Q: What does DFT (r2SCAN) give for Y₈CP₃Se₃ (space group R3̄m)?
A: The volume of the unit cell (hexagonal axes) is 1083 Å³ and the number of formula units Z is 3.

Task: estimate the DFT (PBEsol) result for CaMgZn2Al (space group I-4m2).
Answer: cell volume 202.4 Å³ and number of atoms in the cell 10

Task: estimate the DFT (r2SCAN) result for spinel Al₂MgS₄.
Answer: unit-cell volume (56 atoms) 1059 Å³ and volume per atom 18.91 Å³

Task: estimate the DFT (r2SCAN) result for Mo₂WHfN₄ (space group C2/m).
Answer: unit cell volume 167.7 Å³, number of formula units Z 2 and volume per atom 10.48 Å³

Q: What does r2SCAN+U give for Ni₅GeO₁₀B₂ (space group Pmc2₁)?
A: The unit cell volume (Z = 2) is 334.4 Å³.

Q: What does DFT (r2SCAN) give for Pt₅IrWTa (space group Amm2)?
A: The unit cell volume is 244.8 Å³ and the number of formula units Z is 2.

Q: What does EAM (force field) give for AgAl₃ (space group Pm3̄m)?
A: The cell volume V is 66.78 Å³, the number of formula units Z is 1 and the volume per atom is 16.70 Å³.

Q: What does PET-OMat-S (machine-learned potential) give for W₃Si₂ (space group P4/mbm)?
A: The volume of the conventional unit cell (10 atoms) is 145.6 Å³ and the volume per atom is 14.56 Å³.